Simulation summary

Calculations on AlScF6 (Fm-3m) with HSE06 yield a cell volume of 445.1 Å³ and a number of atoms in the cell of 32.
Calculations on HfMgK2Se4 (P2/m) with r²SCAN+rVV10 yield a volume of the unit cell (Z = 1) of 204.8 Å³ and a volume per atom of 25.60 Å³.
Calculations on MoSn3F9 (Cc) with r²SCAN+U yield a unit cell volume of 1033 Å³, a number of formula units Z of 4 and a volume per atom of 19.87 Å³.
Calculations on ThCs2F6 (Fm-3m) with r²SCAN yield a cell volume V of 869.8 Å³ and a number of atoms in the cell of 36.
Calculations on MoVGe4 (Cmme) with BEEF-vdW yield a cell volume V (Z = 4) of 364.3 Å³ and a volume per atom of 15.18 Å³.
With r²SCAN+rVV10, we obtain for Bi5MgLa3 (P63/mcm) a volume of the unit cell (18 atoms) of 544.5 Å³ and a volume per atom of 30.25 Å³.
With r²SCAN, we obtain for Y7HfN8 (Fm-3m) a unit cell volume of 905.6 Å³, a number of formula units Z of 4 and a volume per atom of 14.15 Å³.
Calculations on ScNiNS (P4/mmm) with revTPSS yield a cell volume V of 51.42 Å³ and a number of atoms in the cell of 4.